Calculated properties

PBEsol+DMFT gives YNi2P2 (P-3m1) (on the lattice of ScNi2P2) an electronic specific heat coefficient of 9.835 mJ/(mol K²).

PET-OMat, harmonic, at constant volume, on a structure that the potential relaxed and DFT didn't gives Sr3VO5 (P4/ncc) a harmonic vibrational heat capacity at T = 298 K using a machine-learning force field (MLFF) of 189.9 J/(mol K).

PBEsol+DMFT predicts that a (110)-oriented surface of LaYRhCu intermetallic (F-43m) (7.4 Å slab) has an electronic specific heat coefficient of 8.556 mJ/(mol K²).

r2SCAN predicts that Nb3V4Fe2 intermetallic (P-1) has an E_above_hull of 5 meV atom⁻¹, an E_coh per atom of 5.33 eV atom⁻¹, a Fermi-level density of states of 0.79 per eV per atom, a γ_band of 16.83 mJ/(mol K²) and a density of 7.58 g/cm³.

r2SCAN predicts that FeCo3Zn2 intermetallic (Cmmm) has an E_above_hull of 111 meV atom⁻¹, an E_coh per atom of 3.63 eV atom⁻¹, a Fermi-level density of states of 0.63 per eV per atom, a γ_band of 8.94 mJ/(mol K²) and a density of 8.64 g/cm³.

a learned potential, harmonic, on a structure that the potential relaxed and DFT didn't gives Al4Se3S2 (C2/m) (element: Al) an upper edge divided by lower edge of the lowest-frequency gap in the phonon spectrum computed with a machine-learning force field (1 without a gap) of 1, a ZPE (MLIP) of 37.7 meV atom⁻¹, a harmonic lattice entropy at 298 K from ML force field phonons of 261.0 J/(mol K), an Al-projected average phonon frequency ⟨ω⟩ (ML potential) of 233 cm^-1 and a 1D u_rms (Al, 298 K, ML potential) of 0.099 Å.

r²SCAN, harmonic, at constant volume predicts that NaPt4Ge2 (P42/mnm) has a harmonic heat capacity C_V at 298 K (r2SCAN) of 167.3 J/(mol K).

r2SCAN gives Y2PdGa12 intermetallic (P4/nbm) an E_above_hull of 0.0 meV atom⁻¹, an E_coh per atom of 3.52 eV atom⁻¹, a Fermi-level density of states of 0.24 per eV per atom, a γ_band of 8.4 mJ/(mol K²) and a density of 6.70 g/cm³.